Ru2TiIn (P4/mmm) | r2SCAN | electrons per atom (filled shells, In 5p): 2.1 | band centre from the Fermi level (filled shells, In 5p): -3.38 eV
CoSbTe (Pmn21) | r2SCAN | electrons per atom (filled shells, Co 3d): 8.0 | band centre from the Fermi level (filled shells, Co 3d): -2.07 eV | electrons per atom (filled shells, Sb 5s): 1.7 | band centre from the Fermi level (filled shells, Sb 5s): -9.64 eV | electrons per atom (filled shells, Sb 5p): 3.3 | band centre from the Fermi level (filled shells, Sb 5p): -3.59 eV
tetragonal Ag2Zn3 (I4/mmm) | r2SCAN | electrons per atom (filled shells, Ag 4d): 9.9 | band centre from the Fermi level (filled shells, Ag 4d): -5.48 eV | electrons per atom (filled shells, Zn 3d): 10 | band centre from the Fermi level (filled shells, Zn 3d): -7.92 eV
Ba2ScCmO6 (Fm-3m) | r2SCAN | electrons per atom (filled shells, Ba 5p): 5.9 | band centre from the Fermi level (filled shells, Ba 5p): -11.65 eV | electrons per atom (filled shells, Sc 3d): 1.2 | band centre from the Fermi level (filled shells, Sc 3d): -3.21 eV | electrons per atom (filled shells, Cm 6d): 1.6 | band centre from the Fermi level (filled shells, Cm 6d): -3.49 eV
CsNpBS4 (P21/m) | r2SCAN | electrons per atom (filled shells, Cs 5p): 6.0 | band centre from the valence band top (filled shells, Cs 5p): -8.07 eV | electrons per atom (filled shells, Np 6d): 2.2 | electrons per atom (filled shells, Np 5f): 3.9 | band centre from the valence band top (filled shells, Np 5f): -1.04 eV | electrons per atom (filled shells, B 2p): 2.3
orthorhombic Ti3Nb3Sn2 (Pmm2) | r2SCAN | electrons per atom (filled shells, Ti 3d): 2.9 | band centre from the Fermi level (filled shells, Ti 3d): -1.32 eV | electrons per atom (filled shells, Nb 4d): 4.4 | band centre from the Fermi level (filled shells, Nb 4d): -1.79 eV | electrons per atom (filled shells, Sn 5s): 1.3 | band centre from the Fermi level (filled shells, Sn 5s): -8.34 eV
orthorhombic C8H5F6NO4S2 (Fdd2) | r2SCAN+rVV10 | electrons per atom (filled shells, N 2p): 3.7 | band centre from the valence band top (filled shells, N 2p): -5.20 eV | electrons per atom (filled shells, S 3p): 1.6 | band centre from the valence band top (filled shells, S 3p): -7.33 eV | electrons per atom (filled shells, F 2p): 5.2 | band centre from the valence band top (filled shells, F 2p): -6.22 eV
trigonal InTiNbO6 (P-31c) | r2SCAN | electrons per atom (filled shells, In 5s): 0.5 | band centre from the valence band top (filled shells, In 5s): -5.00 eV | electrons per atom (filled shells, In 5p): 0.6 | band centre from the valence band top (filled shells, In 5p): -3.53 eV | electrons per atom (filled shells, Ti 3d): 1.9 | band centre from the valence band top (filled shells, Ti 3d): -2.97 eV
BaNi2As4 (Fddd) | r2SCAN | electrons per atom (filled shells, Ba 5p): 6.0 | band centre from the Fermi level (filled shells, Ba 5p): -13.75 eV | electrons per atom (filled shells, Ni 3d): 8.9 | band centre from the Fermi level (filled shells, Ni 3d): -2.09 eV | electrons per atom (filled shells, As 4s): 1.7 | band centre from the Fermi level (filled shells, As 4s): -11.46 eV
Y2Pt4AlSi3 (P-4m2) | r2SCAN | electrons per atom (filled shells, Y 4d): 2.1 | band centre from the Fermi level (filled shells, Y 4d): -2.87 eV | electrons per atom (filled shells, Pt 5d): 9.0 | band centre from the Fermi level (filled shells, Pt 5d): -4.44 eV | electrons per atom (filled shells, Al 3p): 2.2 | band centre from the Fermi level (filled shells, Al 3p): -3.99 eV
aragonite (CaCO3) | r2SCAN | electrons per atom (filled shells, C 2p): 1.4 | band centre from the valence band top (filled shells, C 2p): -6.10 eV | electrons per atom (filled shells, O 2p): 4.9 | band centre from the valence band top (filled shells, O 2p): -3.18 eV
tetragonal TiPt2Zn (I4/mmm) | r2SCAN | electrons per atom (filled shells, Ti 3d): 2.9 | band centre from the Fermi level (filled shells, Ti 3d): -2.94 eV | electrons per atom (filled shells, Pt 5d): 9.0 | band centre from the Fermi level (filled shells, Pt 5d): -4.37 eV | electrons per atom (filled shells, Zn 3d): 10 | band centre from the Fermi level (filled shells, Zn 3d): -7.94 eV